Simulation summary

KNaTeBr6 (P312) by DFT-r2SCAN -> unit cell volume (9 atoms) 329.5 Å³
triclinic C4H4BI3N2 (P-1) by r2SCAN+D3(BJ) -> unit cell volume (Z = 2) 481.8 Å³, volume per atom 17.21 Å³